Computed values

Ga$_3$AsSb$_2$ in Imm2
functional: DFT (PBEsol)
min. optical phonon freq. at Γ (imag. as negative): 53.83 cm⁻¹
mean phonon thermal conductivity κ$_{ph}$ at a temperature of 300 K: 18.63 W/m-K
Tr(κ$_L$)/3 at 300 K with zero isotopic mass variance: 18.91 W/m-K